First-principles data

When TaTiNb4Si4 in P4/m is calculated with SCAN+rVV10, the density of states within about 0.4 eV of the Fermi energy is 0.461 states/eV per atom. We ran HSE12s on Ta2NbSn3Se6 in P-62m (remark: doubtful: the k-mesh, or the interpolation on it, may be too coarse) and found that its density of states within about 0.4 eV of the Fermi energy is 0.350 states/eV per atom. When a neutral missing O atom in Zr6NO2 in Pnnm (36 atoms per supercell) is calculated with PBEsol, the density of states within about 0.4 eV of the Fermi energy is 0.615 states/eV per atom. When In4Co4BiSb3 in P-43m (-1% uniaxial strain along [110]) is calculated with rVV10, the density of states within about 0.4 eV of the Fermi energy is 0.757 states/eV per atom. We ran r2SCAN+SOC on HfMoGe in Pnma and found that its density of states within about 0.4 eV of the Fermi energy is 0.410 states/eV per atom. When a neutral missing Fe atom (site 2 of 3) in Hf2ZrFe9 in R-3m (36 atoms per supercell) is calculated with PBEsol, the density of states within about 0.4 eV of the Fermi energy is 1.093 states/eV per atom, the spin polarisation of the electronic states near the Fermi level is -6.93 %, the net magnetic moment of the simulation cell (spin only) is 35.69 μ_B and the largest single-site spin moment (m_max) is 1.829 μ_B. When IrNi3GeSi3 in R3 is calculated with r2SCAN+rVV10, the density of states within about 0.4 eV of the Fermi energy is 0.307 states/eV per atom. We ran LAK on TiCu3Al8 in C222 (P = 12 GPa) and found that its density of states within about 0.4 eV of the Fermi energy is 0.336 states/eV per atom. We ran LDA on Sc6Cr2InS3 in C2/m (remark: not the ground state) and found that its density of states within about 0.4 eV of the Fermi energy is 0.891 states/eV per atom, its spin polarisation of the electronic states near the Fermi level is -21.94 % and its largest single-site spin moment (m_max) is 3.564 μ_B. When Y substituting for Sr in ordered Sr2Sb0.5As0.5 in P4/mmm (on 1 of 16 sublattice sites) is calculated with r2SCAN+D3(BJ)+SOC (remark: doubtful: the average over energy may be far from the value at the Fermi level itself, and can even change the other way), the density of states within about 0.4 eV of the Fermi energy is 0.488 states/eV per atom. We ran r2SCAN on Li substituting for Mg in BaMg2Ge2 in I4/mmm (on 1 of 10 sublattice sites) and found that its density of states within about 0.4 eV of the Fermi energy is 0.227 states/eV per atom. When a neutral As vacancy in CaYNi2As2 in P-3m1 (24-atom cell) is calculated with PBEsol, the density of states within about 0.4 eV of the Fermi energy is 0.602 states/eV per atom. When Al substituting for Si (next to 1 Ir, 7 Nb and 1 Si) in Nb2IrSi2 in C2/m (on 1 of 12 sublattice sites) is calculated with r2SCAN, the density of states within about 0.4 eV of the Fermi energy is 0.444 states/eV per atom. We ran HSE06 on LaRh2P2 in P4/nmm and found that its density of states within about 0.4 eV of the Fermi energy is 0.359 states/eV per atom. We ran rVV10 on NbW3Se7Te in P3m1 (-1.5% axial strain in the [1-100] direction) and found that its density of states within about 0.4 eV of the Fermi energy is 0.287 states/eV per atom, its strain energy is 1.806 meV atom⁻¹ and its uniaxial tensile stress (negative in compression) is -1.645 GPa. We ran HSE06 on a neutral missing Ge atom (site 2 of 7) in Sn3Ge7Si2 in Cm (36 atoms per supercell) and found that its density of states within about 0.4 eV of the Fermi energy is 0.142 states/eV per atom. We ran PBEsol on Y3Zn2CdIn6 in C2/m (uniaxial strain ∥ [010]: +2%, transverse dimensions constant) and found that its density of states within about 0.4 eV of the Fermi energy is 0.370 states/eV per atom, its strain energy is 3.260 meV atom⁻¹ and its uniaxial tensile stress (negative in compression) is 2.319 GPa. We ran HSE06+D3(BJ) on C8H24Cl2AgN4O8 in P-1 and found that its density of states within about 0.4 eV of the Fermi energy is 0.060 states/eV per atom. We ran PBEsol on a neutral missing Ga atom (site 2 of 5) in Sr2MgGa7 in P-4m2 (30 atoms per supercell) (remark: doubtful: it relaxed to a cell whose proportions differ from the given one's by over 8%) and found that its density of states within about 0.4 eV of the Fermi energy is 0.308 states/eV per atom. We ran HSE06 on a neutral missing Zr atom in ZrTi4N2 in R-3m (28 atoms per supercell) and found that its density of states within about 0.4 eV of the Fermi energy is 0.583 states/eV per atom. We ran PBEsol on V3Mn2ReCo3Pt3 in P-1 (+1.5% biaxial strain in the (100) plane) (remark: doubtful) and found that its density of states within about 0.4 eV of the Fermi energy is 0.862 states/eV per atom, its spin polarisation of the electronic states near the Fermi level is -3.58 %, its largest single-site spin moment (m_max) is 2.315 μ_B, its strain energy is 8.711 meV atom⁻¹ and its ⟨σ_∥⟩ (tension positive) is 7.199 GPa. When La3AlC in Pm-3m is calculated with r2SCAN, the density of states within about 0.4 eV of the Fermi energy is 0.675 states/eV per atom, the Hill-averaged shear modulus G_H is 38.28 GPa, the modulus of elasticity (Hill average) is 94.18 GPa, the elastic stiffness constant C11 is 111.6 GPa, the elastic stiffness constant C12 is 31.45 GPa and the elastic stiffness constant C44 is 37.13 GPa. We ran PBEsol on ordered Zr0.25Ti1.75N in Amm2 and found that its density of states within about 0.4 eV of the Fermi energy is 0.517 states/eV per atom. When a neutral Pd vacancy (site 2 of 4) in TiPd9Al2 in P4/mmm (48-atom cell) is calculated with PBEsol, the density of states within about 0.4 eV of the Fermi energy is 0.574 states/eV per atom.